DFT results

At the r2SCAN level, CrVO4-type indium vanadate shows a VBM shift per unit temperature at 300 K excluding lattice expansion of 0.35 meV/K, a VBM ZPR (fixed lattice) of 220 meV and an electron–phonon renormalisation of the valence band maximum at 300 K with fixed lattice parameters of 279 meV.